Calculated properties

formula, symmetry, theory, result
TiMg, R-3m, LDA, "volume of the unit cell (hexagonal axes, 6 atoms) 107.1 Å³; volume per atom 17.85 Å³"
cesium manganese nickel fluoride Cs4MnNi3F12, R-3m, PET-OMat-S (machine-learned potential), volume of the unit cell (hexagonal axes) 1013 Å³; number of atoms in the cell 60
Ba2Hf2O5S, Pmmm, GGA-PBE, volume of the unit cell 167.1 Å³; number of formula units Z 1; volume per atom 16.71 Å³
Ti8Nb3SbO26, P2/m, r²SCAN, volume of the unit cell (Z = 2) 970.5 Å³
NiCO3, P6322, HSE, volume of the unit cell 92.80 Å³; number of formula units Z 2; volume per atom 9.280 Å³
Cd2Hg3SeTe4, C2, GGA-PBEsol, volume of the unit cell 664.2 Å³; number of atoms in the cell 20
potassium calcium iodide K4CaI6, R-3c, r²SCAN, "volume of the unit cell (hexagonal axes, Z = 6) 2851 Å³"
lutetium sulfide LuS, P6_3/mmc, GGA-PBE, volume of the unit cell (4 atoms) 79.56 Å³